First-principles data

crystal & symmetry & theory & result \\
\hline
Al3FeSc3Ge2 & P-62m, no. 189 & DFT-r2SCAN & main component Vzz of the EFG tensor at Sc 1.14 ×10²¹ V/m²; Sc-site field-gradient asymmetry parameter 0.95; Sc quadrupolar coupling constant CQ (absolute value) 6.09 MHz; maximum scandium nuclear quadrupole resonance (NQR) frequency 1.18 MHz; main component Vzz of the EFG tensor at Fe -1.05 ×10²¹ V/m²; Fe-site field-gradient asymmetry parameter 0.00 \\
Pt2CoMg & P4/mmm, no. 123 & DFT-r2SCAN & main component Vzz of the EFG tensor at Mg -0.86 ×10²¹ V/m²; Mg-site field-gradient asymmetry parameter 0.00; Mg quadrupolar coupling constant CQ (absolute value) 4.12 MHz; maximum magnesium nuclear quadrupole resonance (NQR) frequency 1.24 MHz; main component Vzz of the EFG tensor at Co -6.34 ×10²¹ V/m²; Co-site field-gradient asymmetry parameter 0.00 \\
Sr2PdP & P21/m & r2SCAN+rVV10 & main component Vzz of the EFG tensor at P -2.58 ×10²¹ V/m²; P-site field-gradient asymmetry parameter 0.08 \\
Cr2MgGe4O12 & C2, no. 5 & r2SCAN+U & main component Vzz of the EFG tensor at Mg 1.60 ×10²¹ V/m²; Mg-site field-gradient asymmetry parameter 0.36; Mg quadrupolar coupling constant CQ (absolute value) 7.70 MHz; maximum magnesium nuclear quadrupole resonance (NQR) frequency 2.25 MHz \\
BiLa3K4S8 & R-3m, no. 166 & r2SCAN+rVV10 & main component Vzz of the EFG tensor at La 5.94 ×10²¹ V/m²; La-site field-gradient asymmetry parameter 0.03; La quadrupolar coupling constant CQ (absolute value) 29.6 MHz; maximum lanthanum nuclear quadrupole resonance (NQR) frequency 6.33 MHz; main component Vzz of the EFG tensor at Bi -4.45 ×10²¹ V/m²; Bi-site field-gradient asymmetry parameter 0.00 \\
C28H12F4N4O2S2 & P-1 & r2SCAN+rVV10 & main component Vzz of the EFG tensor at O 17.0 ×10²¹ V/m²; O-site field-gradient asymmetry parameter 0.65; O quadrupolar coupling constant CQ (absolute value) 10.5 MHz; maximum oxygen nuclear quadrupole resonance (NQR) frequency 2.94 MHz; main component Vzz of the EFG tensor at S 18.7 ×10²¹ V/m²; S-site field-gradient asymmetry parameter 0.94 \\
Sn2Mg8Si & C2/m, no. 12 & DFT-r2SCAN & main component Vzz of the EFG tensor at Sn 13.4 ×10²¹ V/m²; Sn-site field-gradient asymmetry parameter 0.40; main component Vzz of the EFG tensor at Si 3.25 ×10²¹ V/m²; Si-site field-gradient asymmetry parameter 0.27 \\
FePbTlF6 & P3, no. 143 & r2SCAN+U & main component Vzz of the EFG tensor at Tl -0.72 ×10²¹ V/m²; Tl-site field-gradient asymmetry parameter 0.00; main component Vzz of the EFG tensor at Pb -9.02 ×10²¹ V/m²; Pb-site field-gradient asymmetry parameter 0.00; main component Vzz of the EFG tensor at Fe 2.60 ×10²¹ V/m²; Fe-site field-gradient asymmetry parameter 0.00 \\